Computed values

| crystal | space group | system | functional | E_ads of CO (HSE06) [eV] |
|---|---|---|---|---|
| Y2ScN3 | P-3m1 | (10-12) surface | the study of adsorption in HSE06 (starting from r²SCAN+rVV10's structures) | -1.45 |